First-principles data

Crystal  Symmetry  Theory  Result
CaTa2O6  P4/mmm  HSE06 hybrid DFT  calculated least direct gap 4.28 eV
Na3OsO5  P3121  r2SCAN meta-GGA  largest atomic moment 0.35 μB; magnetisation 0.00 T; lead of parallel spins over the best other order -5 meV per magnetic atom